r2SCAN and HSE06 predicts that SrTiIrO6 in P312 has a highest polar longitudinal frequency of 725 cm-1.